Calculated properties

| Compound | Symmetry | Method | Magnetic moment [μB/formula unit] |
|---|---|---|---|
| gamma-In2Se3 | - | r2SCAN+rVV10 | 0.00 |
| CaMgNi2N2 | P-4m2 | r²SCAN | 1.96 |